Computed values

| Crystal | Space group | Theory | Phonon-limited resistivity at 300 K along the best direction [μΩ cm] |
|---|---|---|---|
| Li4Ca3 | I4/mmm | r2SCAN | 8.02 |